First-principles data

r2SCAN meta-GGA gives CaY2O3Te (P42/mnm) a unit cell volume of 534.0 Å³ and a number of atoms in the cell of 28.
EAM (force field) gives AlCu2Co (Immm) a unit-cell volume of 102.8 Å³ and a number of formula units Z of 2.